Computed values

compound	space group	functional	lowest zone-center optical phonon frequency (negative if imaginary) [cm-1]	coefficient of linear expansion at 300 K averaged over the three principal axes [ppm/°C]	average Grüneisen parameter at 300 K	heat capacity at 300 K under constant pressure [J/(mol K)]	entropy at 298.15 K [J/(mol K)]	expt.
CuAl3	Pm-3m	PET-OMAD-S (machine-learned potential)	100.6	10.94	1.068	93.08	128.64	-
pyrite-type PtBi2	Pa-3	PET-OMAD-S (machine-learned potential)	39.15	10.38	1.703	74.55	141.24	PtBi2 (α): linear thermal expansion coefficient 11 10⁻⁶/K (293 K)
A15 V3Sn	-	PET-OMAD-S (machine-learned potential)	91.42	10.11	1.899	94.16	118.00	standard entropy 124.7 J/(mol K) (cubic, 298 K)
hcp Hf	-	PET-OMAD-S (machine-learned potential)	76.24	7.146	1.085	24.66	45.91	linear thermal expansion coefficient 5.9 10⁻⁶/K (hcp, 273 to 1273 K), Grüneisen parameter 0.98, heat capacity 25.7 J/(mol K) (hcp, 298 K, commercially pure, 0.2-3% Zr), standard entropy 43.6 J/(mol K) (298 K)